Q: What does LAK give for silver?
A: The unit-cell volume is 77.45 Å³ and the number of atoms in the cell is 4.